{"formula": "orthorhombic Au3Cs3P2", "sg": "Cmce, #64", "xc": "r2SCAN+rVV10", "volume of the unit cell [Å³]": 1039, "number of formula units Z": 4}
{"formula": "rhombohedral Ni2Co3Fe2", "sg": "R3m, #160", "xc": "SevenNet-0 (machine-learned potential)", "conventional cell volume (hexagonal axes, Z = 3) [Å³]": 216.0}
{"formula": "hexagonal NiLaAsO6", "sg": "P6322, #182", "xc": "DFT-r2SCAN", "unit cell volume (18 atoms) [Å³]": 215.3}
{"formula": "cubic ZrPbO3", "xc": "TPSS", "volume of the conventional unit cell (5 atoms) [Å³]": 72.15, "volume per atom [Å³]": 14.43}
{"formula": "tetragonal Sb4PI", "sg": "P4mm, #99", "xc": "optB88-vdW", "volume of the conventional unit cell [Å³]": 186.2, "number of formula units Z": 1}
{"formula": "Cs4LiI5", "sg": "R-3m", "xc": "MACE-MPA-0 (machine-learned potential)", "conventional cell volume (hexagonal axes) [Å³]": 1539, "number of atoms in the cell": 30}
{"formula": "CdIn2Se4", "sg": "Aem2", "xc": "DFT-PBE", "cell volume V (Z = 4) [Å³]": 852.0, "volume per atom [Å³]": 30.43}
{"formula": "CaFe2B6", "sg": "Immm", "xc": "DFT-r2SCAN", "cell volume [Å³]": 160.0, "number of formula units Z": 2, "volume per atom [Å³]": 8.890}
{"formula": "C2Ge5Si5", "sg": "Pm", "xc": "DFT-PBEsol", "volume of the unit cell [Å³]": 210.5, "number of formula units Z": 1}
{"formula": "monoclinic Bi2RbCsS4", "sg": "C2, #5", "xc": "DFT-r2SCAN", "volume of the unit cell [Å³]": 578.2, "number of formula units Z": 2, "volume per atom [Å³]": 36.14}
{"formula": "zinc-blende CdSe", "sg": "F-43m, #216", "xc": "DFT (LDA)", "conventional cell volume [Å³]": 217.1, "number of atoms in the cell": 8}
{"formula": "rhombohedral ordered In0.25Ga0.75P0.75As0.25", "sg": "R3m, #160", "xc": "PET-OMAD-S (machine-learned potential)", "unit cell volume (hexagonal axes) [Å³]": 528.0, "number of atoms in the cell": 24}
{"formula": "rhombohedral MoCsI4", "sg": "R3m, #160", "xc": "r2SCAN+rVV10", "volume of the conventional unit cell (hexagonal axes, Z = 9) [Å³]": 2268}
{"formula": "scheelite-type ScVO4", "sg": "I41/a", "xc": "r2SCAN+D3(BJ)-ATM", "unit-cell volume (Z = 4) [Å³]": 248.1}
{"formula": "orthorhombic SnAuAg2", "sg": "Cmcm, #63", "xc": "HSE12s", "unit cell volume (16 atoms) [Å³]": 314.3}
{"formula": "monoclinic Al2CaO4", "sg": "P21/m, #11", "xc": "DFT-PBEsol", "unit cell volume (Z = 2) [Å³]": 144.9, "volume per atom [Å³]": 10.35}
{"formula": "BaPd2Sb2", "sg": "P4/mmm", "xc": "DFT-r2SCAN", "unit-cell volume (5 atoms) [Å³]": 129.5, "volume per atom [Å³]": 25.89}
{"formula": "tetragonal BeMgTe2", "sg": "I-42d, #122", "xc": "r2SCAN+rVV10", "volume of the unit cell [Å³]": 438.9, "number of atoms in the cell": 16}
{"formula": "TiW", "sg": "Pm-3m", "xc": "DFT-PBE", "volume of the conventional unit cell [Å³]": 32.04, "number of formula units Z": 1, "volume per atom [Å³]": 16.02}
{"formula": "cubic NiZn5Se8", "sg": "F-43m, #216", "xc": "DFT-r2SCAN", "cell volume V [Å³]": 1167, "number of formula units Z": 4}
{"formula": "tetragonal NiNbNO", "sg": "P4/nmm, #129", "xc": "DFT-r2SCAN", "unit cell volume [Å³]": 75.02, "number of formula units Z": 2}
{"formula": "hexagonal Al3Hf4NaC5Sb2", "sg": "P63/mmc, #194", "xc": "DFT-r2SCAN", "volume of the unit cell (Z = 2) [Å³]": 449.1}
{"formula": "monoclinic ordered Ga0.75Al0.125In0.125As0.875Sb0.125", "sg": "Cm, #8", "xc": "DFT-HSE06", "cell volume V (32 atoms) [Å³]": 776.0}
{"formula": "monoclinic Cr2Nb2C3", "sg": "C2/m, #12", "xc": "DFT-r2SCAN", "volume of the conventional unit cell [Å³]": 155.8, "number of atoms in the cell": 14}
{"formula": "orthorhombic InBi3O4Se2", "sg": "Amm2, #38", "xc": "MACE-MPA-0 (machine-learned potential)", "cell volume V [Å³]": 370.3, "number of atoms in the cell": 20}
{"formula": "tetragonal Cu6YSi2", "sg": "I4/mmm, #139", "xc": "DFT-r2SCAN", "conventional cell volume [Å³]": 248.4, "number of formula units Z": 2, "volume per atom [Å³]": 13.80}
{"formula": "Ag3In", "sg": "P63/mmc", "xc": "DFT-r2SCAN", "volume of the conventional unit cell [Å³]": 146.7, "number of atoms in the cell": 8}
{"formula": "SmScO3", "sg": "Pnma", "xc": "r2SCAN+rVV10", "unit cell volume (20 atoms) [Å³]": 251.4, "volume per atom [Å³]": 12.57}
{"formula": "rhombohedral BiAuPo2", "sg": "R-3m, #166", "xc": "r2SCAN+rVV10", "unit cell volume (hexagonal axes, 12 atoms) [Å³]": 362.2, "volume per atom [Å³]": 30.18}
{"formula": "IrTeBr", "sg": "Pmn21", "xc": "r2SCAN+rVV10", "conventional cell volume [Å³]": 149.2, "number of formula units Z": 2, "volume per atom [Å³]": 24.86}
{"formula": "tetragonal AlIn4AgSe8", "sg": "P-42m, #111", "xc": "DFT-PBEsol", "volume of the unit cell [Å³]": 382.3, "number of formula units Z": 1, "volume per atom [Å³]": 27.30}
{"formula": "trigonal HfLiCsF6", "sg": "P312, #149", "xc": "DFT-HSE06", "unit-cell volume [Å³]": 171.5, "number of formula units Z": 1, "volume per atom [Å³]": 19.06}